In2PSb (R3m, no. 160); DFT-PBEsol; volume of the conventional unit cell (hexagonal axes) 356.3 Å³; number of formula units Z 3; volume per atom 29.69 Å³
InSbSe (P3m1, no. 156); optB86b-vdW; conventional cell volume 186.6 Å³; number of atoms in the cell 6
TiWAl6 (P4/mmm); DFT-PBE; unit cell volume (8 atoms) 123.7 Å³
GeBi2S2Te2 (R3m, no. 160); rVV10; unit cell volume (hexagonal axes) 622.1 Å³; number of formula units Z 3; volume per atom 29.62 Å³